- NiAgAu (P4/nmm, No. 129): r²SCAN reflectivity for light of wavelength 450 nm 59 %, reflectivity for light of wavelength 550 nm 65 %, reflectivity for light of wavelength 633 nm 71 %, reflectivity for light of wavelength 650 nm 72 %
- VWB4 (Pmmm): r²SCAN volume 8.3 A^3/atom
- non-crystalline silicon-carbon (6 at.% Si and 94 at.% C, 3.318 g/cm3): r²SCAN+rVV10 (remark: a learned potential made the glass) Young's modulus 743 GPa, mean coordination number (MCN) 3.91, mean bond length ⟨d⟩ 1.584 angstrom, energy of formation from the elements 0.609 eV/atom, hydrostatic pressure P 12 GPa
- Tl3NpSb3Se8 (R-3m): r²SCAN+rVV10 calculated E$_g$ 0.30 eV
- Sr$_2$Cr$_3$As$_2$O$_2$ (I4/mmm, No. 139): r²SCAN bulk modulus K 76 GPa
- K$_2$SI$_3$Br$_3$ (Fmm2, No. 42): GGA-PBEsol (remark: doubtful) directional harmonic mean hole mass ⟨1/m$_h$*⟩⁻¹ 0.705 m_e
- FeSi-type CoSi, under uniaxial strain of +1.2% in the [110] direction: r²SCAN strain energy 1.556 meV/atom, σ (uniaxial, tension positive) 3.898 GPa
- Al$_4$Ge$_3$Sb$_4$SiO$_{24}$ (Pmm2, No. 25): r²SCAN+rVV10 volume 9.7 A^3/atom